Task: estimate the HSE06 result for interstitial Al in amorphous La2O3 (remark: this method failed its lab check; a learned potential made the glass; the carrier often lies away from the defect).
Answer: standard deviation over sites of the transition level above valence band (+3/+2) 0.47 eV and standard deviation over sites of the transition level above valence band (+2/+1) 0.36 eV

Q: What does HSE06 give for a V_{O} center in non-crystalline O₇₁.₄₃Nb₂₈.₅₇ (remark: this method failed its lab check; a learned potential made the glass; the carrier often lies away from the defect)?
A: The standard deviation over sites of the transition level above valence band (+1/0) is 0.30 eV and the standard deviation over sites of the transition level above valence band (+2/0) is 0.20 eV.

Task: estimate the HSE06 result for a Lu_{Y} center in non-crystalline O₆₀Y₄₀ (remark: this method failed its lab check; a learned potential made the glass; the carrier often lies away from the defect).
Answer: standard deviation over sites of the transition level above valence band (+1/0) 0.35 eV and standard deviation over sites of the transition level above valence band (0/-1) 0.11 eV

Q: What does HSE06 give for a Nb_{Ti} center in non-crystalline O₆₀Sr₂₀Ti₂₀ (remark: this method failed its lab check; a learned potential made the glass; the carrier often lies away from the defect)?
A: The standard deviation over sites of the transition level above valence band (0/-1) is 0.33 eV and the standard deviation over sites of the transition level above valence band (+1/-1) is 0.22 eV.

Q: What does HSE06 give for F on O's site in amorphous Zr2Al2O7 (remark: this method failed its lab check; a learned potential made the glass; the carrier often lies away from the defect)?
A: The standard deviation over sites of the transition level above valence band (+1/0) is 0.27 eV, the standard deviation over sites of the transition level above valence band (0/-1) is 0.45 eV and the standard deviation over sites of the transition level above valence band (+1/-1) is 0.32 eV.

Q: What does HSE06 give for a Cuᵢ center in non-crystalline O₆₆.₆₇Sn₃₃.₃₃ (remark: this method failed its lab check; a learned potential made the glass; often metastable)?
A: The standard deviation over sites of the transition level above valence band (+2/+1) is 0.14 eV.

Task: estimate the HSE06 result for a Ti_{Mg} center in non-crystalline O₆₀Si₂₀Ca₁₀Mg₁₀ (remark: this method failed its lab check; a learned potential made the glass; HSE06 spreads holes too much in silica).
Answer: standard deviation over sites of the transition level above valence band (+2/+1) 0.11 eV, standard deviation over sites of the transition level above valence band (+1/0) 0.37 eV and standard deviation over sites of the transition level above valence band (0/-1) 0.58 eV

Task: estimate the HSE06 result for an I_{N} center in non-crystalline N₅₇.₁₄Si₄₂.₈₆ (remark: this method failed its lab check in oxides; a learned potential made the glass).
Answer: standard deviation over sites of the transition level above valence band (+2/0) 0.45 eV

Q: What does HSE06 give for a Mg_{Ta} center in non-crystalline O₇₁.₄₃Ta₂₈.₅₇ (remark: this method failed its lab check; a learned potential made the glass)?
A: The standard deviation over sites of the transition level above valence band (-1/-2) is 0.28 eV, the standard deviation over sites of the transition level above valence band (-2/-3) is 0.14 eV and the standard deviation over sites of the transition level above valence band (-1/-3) is 0.20 eV.

Q: What does HSE06 give for a Co_{Hf} center in non-crystalline O₆₂.₅Al₂₅Hf₁₂.₅ (remark: this method failed its lab check; a learned potential made the glass)?
A: The standard deviation over sites of the transition level above valence band (0/-1) is 0.25 eV and the standard deviation over sites of the transition level above valence band (-1/-2) is 0.27 eV.

Task: estimate the HSE06 result for Tl incorporated on the Ga site in a-InGaZnO4 (remark: this method failed its lab check; a learned potential made the glass; often metastable).
Answer: standard deviation over sites of the transition level above valence band (0/-1) 0.38 eV, standard deviation over sites of the transition level above valence band (-1/-2) 0.35 eV and standard deviation over sites of the transition level above valence band (0/-2) 0.28 eV

Q: What does HSE06 give for Se on Zr's site in amorphous ZrO2 (remark: this method failed its lab check; a learned potential made the glass)?
A: The standard deviation over sites of the transition level above valence band (+2/+1) is 0.38 eV, the standard deviation over sites of the transition level above valence band (+1/0) is 0.19 eV, the standard deviation over sites of the transition level above valence band (0/-1) is 0.13 eV and the standard deviation over sites of the transition level above valence band (+2/0) is 0.26 eV.

Q: What does HSE06 give for interstitial Ag in amorphous TeO2 (remark: this method failed its lab check; a learned potential made the glass)?
A: The standard deviation over sites of the transition level above valence band (+2/+1) is 0.19 eV, the standard deviation over sites of the transition level above valence band (+1/0) is 0.33 eV, the standard deviation over sites of the transition level above valence band (0/-1) is 0.34 eV and the standard deviation over sites of the transition level above valence band (+1/-1) is 0.27 eV.

Task: estimate the HSE06 result for a H_{O} center in non-crystalline O₆₀Ga₄₀ (remark: this method failed its lab check; a learned potential made the glass; often metastable).
Answer: standard deviation over sites of the transition level above valence band (+1/0) 0.07 eV

Task: estimate the HSE06 result for a Zr_{Al} center in non-crystalline Al₅₀N₅₀ (remark: this method failed its lab check in oxides; a learned potential made the glass).
Answer: standard deviation over sites of the transition level above valence band (+1/0) 0.22 eV and standard deviation over sites of the transition level above valence band (0/-1) 0.46 eV

Q: What does HSE06 give for a Ca_{Si} center in non-crystalline O₆₆.₆₇Si₃₃.₃₃ (remark: this method failed its lab check; a learned potential made the glass; HSE06 spreads holes too much in silica)?
A: The standard deviation over sites of the transition level above valence band (0/-1) is 0.59 eV, the standard deviation over sites of the transition level above valence band (-1/-2) is 0.31 eV and the standard deviation over sites of the transition level above valence band (0/-2) is 0.42 eV.

Task: estimate the HSE06 result for interstitial Ru in amorphous HfO2 (remark: this method failed its lab check; a learned potential made the glass).
Answer: standard deviation over sites of the transition level above valence band (+4/+3) 0.30 eV, standard deviation over sites of the transition level above valence band (+3/+2) 0.21 eV, standard deviation over sites of the transition level above valence band (+2/+1) 0.24 eV, standard deviation over sites of the transition level above valence band (+1/0) 0.17 eV and standard deviation over sites of the transition level above valence band (+2/0) 0.13 eV